Calculations on pyrochlore Sn2Ta2O7 with r²SCAN yield a mean Bader basin volume (Sn) of 18.6 Å³, a mean Bader basin volume (Ta) of 9.1 Å³ and a mean Bader basin volume (O) of 13.5 Å³.
Calculations on C15H9F5N2O2SSe (P-1) with r²SCAN+rVV10 yield a mean Bader basin volume (C) of 10.3 Å³, a mean Bader basin volume (H) of 5.7 Å³, a mean Bader basin volume (O) of 16.8 Å³, a mean Bader basin volume (N) of 11.1 Å³, a mean Bader basin volume (Se) of 30.4 Å³ and a mean Bader basin volume (S) of 4.1 Å³.
Calculations on La2Ni3PdGa2 (P3m1) with r²SCAN yield a mean Bader basin volume (La) of 22.8 Å³, a mean Bader basin volume (Ni) of 16.3 Å³, a mean Bader basin volume (Pd) of 21.4 Å³ and a mean Bader basin volume (Ga) of 17.6 Å³.
With r²SCAN, we obtain for LaScS2 (R-3m) a mean Bader basin volume (La) of 22.6 Å³, a mean Bader basin volume (Sc) of 10.9 Å³ and a mean Bader basin volume (S) of 25.8 Å³.
With r²SCAN, we obtain for Mn2RhZn (F-43m) a mean Bader basin volume (Mn) of 12.0 Å³, a mean Bader basin volume (Rh) of 18.9 Å³ and a mean Bader basin volume (Zn) of 12.6 Å³.
Calculations on Ca2NiCu (Amm2) with r²SCAN yield a mean Bader basin volume (Ca) of 15.9 Å³, a mean Bader basin volume (Ni) of 29.7 Å³ and a mean Bader basin volume (Cu) of 28.6 Å³.
With r²SCAN+rVV10, we obtain for NbO2I (Pnma) a mean Bader basin volume (Nb) of 10.0 Å³, a mean Bader basin volume (O) of 13.3 Å³ and a mean Bader basin volume (I) of 40.7 Å³.
With r²SCAN, we obtain for Mg2MoO4(SeO3) (P21) a mean Bader basin volume (Mg) of 5.0 Å³, a mean Bader basin volume (Mo) of 10.7 Å³, a mean Bader basin volume (Se) of 15.1 Å³ and a mean Bader basin volume (O) of 16.6 Å³.
Calculations on YPd3O6 (Cmmm) with r²SCAN yield a mean Bader basin volume (Y) of 12.0 Å³, a mean Bader basin volume (Pd) of 13.9 Å³ and a mean Bader basin volume (O) of 11.1 Å³.
Calculations on Cs4SrGe3Se9 (R3) with r²SCAN+rVV10 yield a mean Bader basin volume (Cs) of 38.0 Å³, a mean Bader basin volume (Sr) of 19.9 Å³, a mean Bader basin volume (Ge) of 15.9 Å³ and a mean Bader basin volume (Se) of 37.5 Å³.
With r²SCAN, we obtain for FePt2 (P-62m) a mean Bader basin volume (Fe) of 9.8 Å³ and a mean Bader basin volume (Pt) of 16.8 Å³.
With r²SCAN, we obtain for Cs2PdPt3O6 (R-3m) a mean Bader basin volume (Cs) of 33.5 Å³, a mean Bader basin volume (Pd) of 11.8 Å³, a mean Bader basin volume (Pt) of 18.1 Å³ and a mean Bader basin volume (O) of 13.0 Å³.
With r²SCAN, we obtain for Mn4Co3Rh (I4/mmm) a mean Bader basin volume (Mn) of 10.5 Å³, a mean Bader basin volume (Co) of 12.6 Å³ and a mean Bader basin volume (Rh) of 16.9 Å³.
With r²SCAN, we obtain for Ti3MnCu2Al3 (P-62m) a mean Bader basin volume (Ti) of 11.1 Å³, a mean Bader basin volume (Mn) of 18.7 Å³, a mean Bader basin volume (Cu) of 19.3 Å³ and a mean Bader basin volume (Al) of 13.4 Å³.
Calculations on Sc5TiRh6 (Cmmm) with r²SCAN yield a mean Bader basin volume (Sc) of 10.0 Å³, a mean Bader basin volume (Ti) of 10.0 Å³ and a mean Bader basin volume (Rh) of 22.5 Å³.
Calculations on Ba(O2)3 (C2/c) with r²SCAN yield a mean Bader basin volume (Ba) of 24.6 Å³ and a mean Bader basin volume (O) of 14.8 Å³.
With r²SCAN, we obtain for La6Ir2Pt (P-31m) a mean Bader basin volume (La) of 31.8 Å³, a mean Bader basin volume (Ir) of 36.6 Å³ and a mean Bader basin volume (Pt) of 40.9 Å³.
With r²SCAN, we obtain for Ti4MoRu3 (P4/mmm) a mean Bader basin volume (Ti) of 9.4 Å³, a mean Bader basin volume (Mo) of 20.1 Å³ and a mean Bader basin volume (Ru) of 20.0 Å³.
With r²SCAN, we obtain for A15 V3Pd (Pm-3n) a mean Bader basin volume (V) of 11.7 Å³ and a mean Bader basin volume (Pd) of 20.3 Å³.
Calculations on Hf2VPd4As4 (Pm) with r²SCAN yield a mean Bader basin volume (Hf) of 13.6 Å³, a mean Bader basin volume (V) of 11.3 Å³, a mean Bader basin volume (Pd) of 17.9 Å³ and a mean Bader basin volume (As) of 20.2 Å³.
With r²SCAN, we obtain for Na2SiAs2 (Ibam) a mean Bader basin volume (Na) of 10.6 Å³, a mean Bader basin volume (Si) of 13.5 Å³ and a mean Bader basin volume (As) of 42.3 Å³.
Calculations on Ti2Fe2Co2InGa (P-4m2) with r²SCAN yield a mean Bader basin volume (Ti) of 9.9 Å³, a mean Bader basin volume (Fe) of 14.1 Å³, a mean Bader basin volume (Co) of 14.4 Å³, a mean Bader basin volume (In) of 16.8 Å³ and a mean Bader basin volume (Ga) of 13.9 Å³.
With r²SCAN, we obtain for Nb6VRu5 (Cmmm) a mean Bader basin volume (Nb) of 13.9 Å³, a mean Bader basin volume (V) of 11.9 Å³ and a mean Bader basin volume (Ru) of 18.6 Å³.
With r²SCAN, we obtain for Ca3Zn2P4 (C2/m) a mean Bader basin volume (Ca) of 13.5 Å³, a mean Bader basin volume (Zn) of 14.2 Å³ and a mean Bader basin volume (P) of 28.4 Å³.
Calculations on K2MnF5·H2O (P21/m) with r²SCAN+U yield a mean Bader basin volume (K) of 19.2 Å³, a mean Bader basin volume (Mn) of 7.5 Å³, a mean Bader basin volume (O) of 19.5 Å³, a mean Bader basin volume (H) of 1.8 Å³ and a mean Bader basin volume (F) of 15.5 Å³.
With r²SCAN, we obtain for PbAl2Ti2O8 (P-3) a mean Bader basin volume (Pb) of 22.4 Å³, a mean Bader basin volume (Al) of 3.6 Å³, a mean Bader basin volume (Ti) of 8.4 Å³ and a mean Bader basin volume (O) of 18.1 Å³.
With r²SCAN+U, we obtain for Cu2CdB2O6 (P21/c) a mean Bader basin volume (Cu) of 10.3 Å³, a mean Bader basin volume (Cd) of 14.8 Å³, a mean Bader basin volume (B) of 1.6 Å³ and a mean Bader basin volume (O) of 13.7 Å³.
Calculations on Sr4SiAs4 (P-43n) with r²SCAN+rVV10 yield a mean Bader basin volume (Sr) of 20.5 Å³, a mean Bader basin volume (Si) of 13.1 Å³ and a mean Bader basin volume (As) of 40.5 Å³.
Calculations on Ti3TaFe2 (P4/mmm) with r²SCAN yield a mean Bader basin volume (Ti) of 10.3 Å³, a mean Bader basin volume (Ta) of 22.5 Å³ and a mean Bader basin volume (Fe) of 16.9 Å³.
Calculations on BeInAlS4 (I-4) with r²SCAN yield a mean Bader basin volume (Be) of 2.0 Å³, a mean Bader basin volume (In) of 18.2 Å³, a mean Bader basin volume (Al) of 5.3 Å³ and a mean Bader basin volume (S) of 30.3 Å³.
With r²SCAN+rVV10, we obtain for BaSrMnS3 (Pnma) a mean Bader basin volume (Ba) of 25.5 Å³, a mean Bader basin volume (Sr) of 19.4 Å³, a mean Bader basin volume (Mn) of 13.3 Å³ and a mean Bader basin volume (S) of 31.1 Å³.
Calculations on RbTl2BSe3 (P21/m) with r²SCAN+rVV10 yield a mean Bader basin volume (Rb) of 26.9 Å³, a mean Bader basin volume (Tl) of 31.8 Å³, a mean Bader basin volume (B) of 7.6 Å³ and a mean Bader basin volume (Se) of 33.6 Å³.